| crystal | symmetry | theory | result |
|---|---|---|---|
| PbCd3S3Se | #160 | PBEsol | unit cell volume (hexagonal axes) 667.9 Å³; number of formula units Z 3 |
| Rb8PbSn3Te12 | C2 | HSE06+D3 | cell volume 1736 Å³; number of formula units Z 2 |
| GaB4P5 | #8 | PBE+D3(BJ) | unit cell volume (Z = 2) 258.6 Å³ |
| KLuW2O8 | C2/c | MS2 | unit cell volume (48 atoms) 614.9 Å³ |
| CoNi | #123 | PBEsol | unit cell volume 62.27 Å³; number of formula units Z 3; volume per atom 10.38 Å³ |
| Ca3Pd2AsP2 | #63 | r²SCAN | unit cell volume (Z = 4) 661.1 Å³ |
| CaZn2AlSi | #119 | PBEsol | conventional cell volume (10 atoms) 178.3 Å³; volume per atom 17.83 Å³ |
| NbW3CN3 | #25 | PBEsol | unit cell volume (8 atoms) 81.91 Å³ |
| 3C-SiC | F-43m | MS2 | volume of the conventional unit cell (Z = 4) 83.00 Å³ |
| P3O7 | Pnma | r²SCAN+rVV10 | unit-cell volume (80 atoms) 928.0 Å³ |
| filled skutterudite YRu4P12 | - | r²SCAN+rVV10 | cell volume V (Z = 2) 518.8 Å³; volume per atom 15.26 Å³ |
| K2GaV3O10 | #33 | r²SCAN+U | conventional cell volume (64 atoms) 928.0 Å³ |